1. Li8GeO6 (space group P63cm), at 300 K: r²SCAN lattice thermal conductivity 7.5 W/mK, isotopically pure κ_ph 7.7 W/mK, lattice thermal conductivity at a crystallite size of 100 nm 5.1 W/mK, phonon thermal diffusivity 2.4 mm²/s, volumetric heat capacity at constant volume 3.16 MJ/(m³ K), mode-heat-capacity-weighted average anharmonic linewidth as a percentage of frequency 2.4
2. hexagonal gallium sesquisulfide, -1% (0001) biaxial strain: r²SCAN (remark: doubtful: two programs disagree under PBEsol) avg. NN distance r_NN 2.245 angstrom, distance from gallium to the closest atom in its first coordination shell 2.198 angstrom, distance from gallium to the furthest atom in its first coordination sphere 2.328 angstrom
3. Sn2WO5 (space group P21/c), (1 0 0) slab, terminated by O over Sn: r2SCAN+rVV10 displacement of surface oxygen atoms away from the middle of the slab -0.06 angstrom
4. Ta12.5Si12.2Hf6.6O68.8 glass: r2SCAN+rVV10 (remark: a learned potential made the glass) harmonic lattice specific heat C_V at 100 K 0.145 J/g·K, harmonic lattice specific heat C_V at 150 K 0.215 J/g·K, harmonic lattice specific heat C_V at 200 K 0.271 J/g·K, harmonic lattice specific heat C_V at 250 K 0.316 J/g·K, harmonic lattice specific heat C_V at 300 K 0.351 J/g·K, harmonic lattice specific heat C_V at 400 K 0.400 J/g·K
5. Ti2V4MoWGe4 (space group Cm): HSE E_f -0.2 eV per atom
6. Rb2GeClBr5 (space group I4mm), under biaxial strain of +2.4% in the (001) plane, other dimensions fixed: DSH calculated minimum direct band gap 3.819 eV
7. LiAgHfTe3 (space group P21/m): r2SCAN+rVV10 E_f -0.8 eV per atom
8. PbAs2Te4 (space group P21/m): HSE calculated minimum direct band gap 0.94 eV
9. CaNb2O6 (calcium metaniobate) (space group C2/m): r²SCAN electric field gradient V_zz at Ca 3.14 ×10²¹ V/m², asymmetry parameter of the electric field gradient at Ca 0.07, Ca NQCC (absolute value) 3.09 MHz, highest ν_NQR(Ca) 0.662 MHz, electric field gradient V_zz at Nb -4.22 ×10²¹ V/m², asymmetry parameter of the electric field gradient at Nb 0.70
10. LiGaO2 (lithium gallium oxide) (space group Pna21): r²SCAN (remark: signs depend on the cell's orientation) 33 component of the linear electro-optic tensor r -1.61 pm/V, 23 component of the linear electro-optic tensor r 0.59 pm/V, 42 component of the linear electro-optic tensor r 0.56 pm/V, 13 component of the linear electro-optic tensor r 0.47 pm/V, 51 component of the linear electro-optic tensor r 0.32 pm/V
11. Gd8AgGa7O24 (space group P-1), (0 1 1) slab: r²SCAN surface energy per unit area 1.3 J m-2
12. cubic Al(100) covered by hexagonal Ti(10-11), fit 4: r2SCAN+rVV10 W_sep 3.91 J m-2, shortest interatomic distance across the interface 2.71 angstrom, Φ(film) − Φ(substrate) -0.349 eV
13. TaV2N (space group C2/m): r²SCAN shear modulus μ 120 GPa, Young modulus 310 GPa, Poisson ratio (ν) 0.29, crystallographic density D_x 9.99 g cm⁻³, bulk modulus B 251 GPa, universal anisotropy index A^U 0.31
14. Ti6Mo2Cu3Ni (space group I4mm): r²SCAN crystallographic density D_x 6.882 g cm⁻³, avg. NN distance r_NN 2.635 angstrom, unit-cell edge length a 4.444 angstrom, lattice parameter c 17.80 angstrom, average distance d_avg from Cu to the 14 nearest atoms 2.847 angstrom, average distance d_avg from Ni to the 14 nearest atoms 2.839 angstrom
15. ZrPt2Cu (space group I4/mmm): GGA-PBEsol E_f -0.8 eV per atom
16. LiSrB9O15 (space group R3c): r2SCAN shifted to the HSE06 gap refractive index for 589 nm light polarised normal to the c axis 1.54, refractive index n_c at 589 nm 1.56